First-principles data

In$_2$GaAl$_2$As$_5$ (I$\bar{4}$m2)
functional: r²SCAN
electron band mass: 0.07 m₀

Na$_2$MoO$_3$(SeO$_3$) (P2$_1$3)
functional: r²SCAN
electron band mass: 11.00 m₀